Simulation summary

Compound & Space group & System & Functional & Defect's Huang-Rhys factor \\
\hline
orthorhombic As2O5 & - & Ge_As center & the study of a defect (r2SCAN, along one configuration coordinate) & 20.3 \\
Ti3PtPb4O12 & R3c, No. 161 & Tl_Pb center & DFT-r2SCAN & 21.7 \\